Calculated properties

According to DFT-r2SCAN, hexagonal Zr₆Ga₂B [P6̄2m, no. 189] has a mean Bader basin volume (Zr) of 18.0 Å³, a mean Bader basin volume (Ga) of 24.4 Å³ and a mean Bader basin volume (B) of 17.4 Å³.

At the DFT-r2SCAN level, Na5Er4Si4O16F [I-4] shows a strongest Raman line of 865 cm-1, a strongest Raman line percent of area of 29, a strongest Raman line efficiency of 29 ×10⁻⁹ per cm per sr, a total Raman efficiency of 100 ×10⁻⁹ per cm per sr and a mean electronic permittivity of 2.95.

According to DFT-r2SCAN, tetragonal La₂Rh₃AuAs₄ [P4̄m2, no. 115] has a formation energy of -0.97 eV/atom.

According to DFT-r2SCAN, orthorhombic NbPd₂ [Immm, no. 71] has a density of 10.87 g/cm³, an energy above competing phases of -34 meV/atom, a cohesive energy of 5.31 eV/atom and a states at Fermi level of 0.58 per eV per atom.